Formula & Symmetry & expt. & Functional & Remark & Magnetic moment [Bohr magnetons per atom] \\
\hline
Rb$_{2}$NaAmI$_{6}$ & R-3m, #166 & - & r2SCAN+rVV10 & - & 0.60 \\
NbNi$_{4}$Co & F-43m, #216 & - & rev-vdW-DF2 & - & 0.30 \\
Ni8Ga & I4/mmm & - & HSEsol & - & 0.61 \\
Ag$_{3}$NpCl$_{8}$ & R-3m, #166 & - & r2SCAN+rVV10 & - & 0.00 \\
Ag3IrI2F6 & C2/m & - & r²SCAN & - & 0.00 \\
B2 ruthenium monoaluminide & - & - & r2SCANh & - & 0.00 \\
CrTc$_{2}$O$_{2}$F$_{7}$ & C2/c, #15 & - & r2SCAN+U & - & 0.00 \\
LiBaVCl$_{6}$ & P312, #149 & - & r2SCAN+U+rVV10 & - & 0.22 \\
La5AuSn3 & P63/mcm & - & r²SCAN & - & 0.21 \\
ReAu$_{3}$Cu & C2/c, #15 & - & GGA-PBEsol & - & 0.26 \\
Cr$_{2}$Pd$_{3}$Pt$_{3}$ & Fmmm, #69 & - & GGA-PBEsol & not the ground state & 0.00 \\
AlIrO$_{4}$ & Cmmm, #65 & - & r²SCAN & - & 0.00 \\
Ra2PuAmO6 & Fm-3m & - & r²SCAN & - & 0.00 \\
Nb$_{5}$V & C2/m, #12 & - & r²SCAN & - & 0.00 \\
VAu$_{4}$ & C2/m, #12 & VAu4 (Ni4Mo type, I4/m): saturation moment per atom = 0.184 μB & AM05 & - & 0.00 \\
Ta$_{6}$Co$_{16}$Si$_{7}$ & Fm-3m, #225 & - & r²SCAN & the magnetic order is undecided & 0.00 \\